{"compound": "Sn2Si4C3Ge3", "space_group": "P3m1", "method": "LDA", "conventional cell volume (12 atoms) [Å³]": 199.6}
{"compound": "MgMnO2", "space_group": "R-3m", "method": "PET-OMat-S (machine-learned potential)", "remark": "not the ground state", "conventional cell volume (hexagonal axes) [Å³]": 126.7, "number of atoms in the cell": 12}
{"compound": "rhombohedral WNb2Mo3Co7", "space_group": "R3m, #160", "method": "r²SCAN", "remark": "doubtful", "conventional cell volume (hexagonal axes) [Å³]": 514.4, "number of atoms in the cell": 39}
{"compound": "WZ GaAs", "method": "RPBE", "conventional cell volume (Z = 2) [Å³]": 97.79, "volume per atom [Å³]": 24.45}
{"compound": "spinel MnCr2S4", "space_group": "Fd-3m, #227", "method": "HSE06", "conventional cell volume [Å³]": 1046, "number of formula units Z": 8}
{"compound": "tetragonal InBSb2", "space_group": "P-4m2, #115", "method": "PBE", "conventional cell volume [Å³]": 105.9, "number of formula units Z": 1}
{"compound": "trigonal VAlC2", "space_group": "P3m1, #156", "method": "PBEsol", "conventional cell volume (Z = 1) [Å³]": 42.80}
{"compound": "Sb4Te4SeS", "space_group": "P2/m", "method": "HSE06+D3(BJ)", "conventional cell volume [Å³]": 281.9, "number of atoms in the cell": 10, "volume per atom [Å³]": 28.19}
{"compound": "tetragonal TaW2Re4", "space_group": "I4mm, #107", "method": "PBEsol", "conventional cell volume [Å³]": 215.0, "number of atoms in the cell": 14}
{"compound": "orthorhombic Rh2CdPb2Ge", "space_group": "Fmm2, #42", "method": "PBE", "conventional cell volume [Å³]": 497.9, "number of formula units Z": 4}
{"compound": "monoclinic Li2MnNpCl8", "space_group": "P2/m, #10", "method": "r2SCAN+U", "conventional cell volume [Å³]": 291.1, "number of atoms in the cell": 12}
{"compound": "tetragonal Fe5Al4Si", "space_group": "P4/mmm, #123", "method": "r²SCAN", "conventional cell volume (Z = 1) [Å³]": 119.5}
{"compound": "CrMn3P4O16", "space_group": "Pm", "method": "PBE+U", "conventional cell volume (24 atoms) [Å³]": 285.8}
{"compound": "cubic TbPt4Au", "space_group": "F-43m, #216", "method": "PET-OMat-S (machine-learned potential)", "conventional cell volume (24 atoms) [Å³]": 433.5}
{"compound": "AlAsO4", "space_group": "P3121", "method": "r2SCAN+rVV10", "conventional cell volume [Å³]": 239.8, "number of atoms in the cell": 18, "volume per atom [Å³]": 13.32}
{"compound": "tetragonal V5WRu4", "space_group": "P4/mmm, #123", "method": "r2SCAN+SOC", "conventional cell volume [Å³]": 135.5, "number of atoms in the cell": 10}